First-principles data

We ran r2SCAN+rVV10 on Fm3̄m TiC(100) deposited on P3̄m1 CaCd₂P₂(0001) and found that its shortest distance across is 2.41 Å and its interface dipole is 0.42 eV.

We ran PBEsol on Cd6SnSSe6 (R3m) and found that its lowest optical phonon at the zone centre (negative if imaginary) is 30.79 cm⁻¹.

When C9H9Br3 (P-1) is calculated with r2SCAN+rVV10, the gap slope with pressure is -6.4 meV/GPa, the calculated gap slope with log volume is 0.08 eV, the calculated least direct gap slope with log volume is -0.12 eV and the hydrostatic bulk modulus is 12.2 GPa.

We ran r2SCAN+rVV10 on I4/mmm SnF₄(001) deposited on P4̄m2 AlInAs₂(001) [zincblende (100)] and found that its work of separation is 0.54 J/m², its shortest distance across is 2.33 Å and its interface dipole is 2.24 eV.

When SrSn(SO4)2 (P-3) is calculated with r2SCAN, the electron mass (in the ab plane) is 1.2 m_e and the electron mass (along c) is 25 m_e.

When LaPdSb (P6₃/mmc) is calculated with r2SCAN with spin–orbit coupling (remark: The undoped crystal's own electrons and holes change the coefficient by 10 μV/K or more up to 10²⁰ per cm³ at 300 K, up to 10²⁰ at 600 K and up to 10²⁰ at 900 K, and the second set's often at heavier doping and lower temperature too. Those values, of which some even have their sign reversed, hang on the overlap, and on giving electrons and holes the same relaxation time), the undoped carriers of each sign (300 K) is 1.7e+20 per cm³, the undoped carriers of each sign (600 K) is 2.6e+20 per cm³ and the undoped carriers of each sign (900 K) is 3.6e+20 per cm³.

We ran mBEEF on KRb₃SeTe (R3m) (remark: doubtful) and found that its hole mass (harmonic mean over directions) is 3.130 m_e.

We ran HSE06 on neutral V_Si (site 2 of 3) in Si₃CGe₂ (Cm) (supercell of 36 atoms) and found that its density of states within about 0.4 eV of the Fermi level is 0.064 states/eV per atom.

When Y₂SnF₈ (C2/m) is calculated with r2SCAN, the field gradient Vzz (Y) is 2.89 ×10²¹ V/m², the field gradient's asymmetry (Y) is 0.39, the field gradient Vzz (Sn) is 7.81 ×10²¹ V/m² and the field gradient's asymmetry (Sn) is 0.16.

When AmO₂ (Fm3̄m) is calculated with r2SCAN, the wavelength (dip in reflectance) is 560 nm and the reflectance (dip in reflectance) is 6 %.

We ran r2SCAN on Sc4InGeN2 (P-6m2) and found that its reflectance (450 nm) is 44 %, its reflectance (550 nm) is 51 %, its reflectance (633 nm) is 54 % and its reflectance (650 nm) is 54 %.

When Tl₂Cu₂ThSe₄ (C2/m) is calculated with r2SCAN+rVV10, the nearest neighbours (Cu–Se) is 2.46 Å, the nearest neighbours (Th–Se) is 2.90 Å and the nearest neighbours (Tl–Se) is 3.22 Å.